Calculated properties

When Be1 Te4 Zn3 in I-42m is calculated with HSE06, the average volume per atom is 27.2 Å3/atom.
We ran HSE06 defect energies in mass action on Al-doped 4H-SiC (10^18.6 cm⁻³) grown at 1600 °C with an anion share of 1 and found that its log₁₀(p/cm⁻³) is 17.49, its log10 of the compensating charge density in e/cm³ is 13.32 and its supersaturation Δμ is -0.610 eV.
When Br1 Mn1 Sb1 Se2 in Pnma is calculated with r²SCAN+rVV10, the mass density is 5.48 g/cm^3, the decomposition energy (negative if stable) is -15 meV per atom and the atomisation energy per atom is 3.34 eV per atom.
When Cd1 Hg1 Se1 Te1 in R3m is calculated with PET-OMAD-S (machine-learned potential), the incompressibility is 45 GPa.
We ran PBE on DyIr2BeSi in P4/nmm and found that its mass density is 12.32 g/cm^3, its decomposition energy (negative if stable) is -27 meV per atom and its electronic density of states at the Fermi level N(EF) is 0.42 per eV per atom.
We ran derived from perturbation theory for the dielectric response (r²SCAN) on Cs1 Hf1 I1 O6 in P2/c and found that its greatest of the three principal refractive indices is 1.95 and its largest principal Born effective charge of Hf is 7.34 e.
When C1 Cd1 Se3 in R-3c is calculated with SevenNet-l3i5 (machine-learned potential) (remark: doubtful: it relaxed to a cell whose proportions differ from the given one's by over 8%), the elastic stiffness coefficient c44 is 3.81 GPa, the νH is 0.429, the isotropic aggregate VP is 2.853 km s⁻¹, the polycrystalline shear wave velocity is 1.003 km s⁻¹ and the elastic Debye temperature θD is 116.4 K.
When MgPd2Pb in Fm-3m is calculated with r2SCAN, the mass density is 10.39 g/cm^3, the decomposition energy (negative if stable) is 38 meV per atom, the atomisation energy per atom is 3.65 eV per atom and the electronic density of states at the Fermi level N(EF) is 0.40 per eV per atom.